Zn2SiS4 (space group I-42m) by ensemble Monte Carlo (on r²SCAN's valleys corrected by HSE06) => mean velocity of electrons over their first 50 nm at 100 kV/cm 1.36 10⁷ cm/s, drift velocity of electrons at 100 kV/cm 1.41 10⁷ cm/s